At the r2SCAN+rVV10 level, strontium chromium arsenide (Sr3CrAs3) (Cmce) shows a principal EFG component V_zz at the Cr site of 0.20 ×10²¹ V/m², an electric field gradient asymmetry η at the chromium nucleus of 0.60, a magnitude of the Cr quadrupole coupling constant of 0.741 MHz and a highest nuclear quadrupole resonance frequency of chromium of 0.392 MHz.
At the r2SCAN+rVV10 with HSE06 band edges level, a film of Pt (111) on ZrSiO4 (101) (zircon structure) shows a Schottky barrier to the conduction band of 4.11 eV.
At the LDA level, rubidium silver telluride (RbAgTe) (P-6m2) shows a ΔE_f of -0.60 eV per atom.
According to r2SCAN+rVV10, cesium silver niobium sulfide (Cs2AgNbS4) (Fddd) (at a temperature of 300 K) has a cubic-to-harmonic force ratio in percent at classical thermal displacements of 20, a 100 × τ_4ph⁻¹/τ_total⁻¹ for heat-carrying modes of 24 and a coherences' conductivity κ_C as a percentage of total lattice thermal conductivity of 22.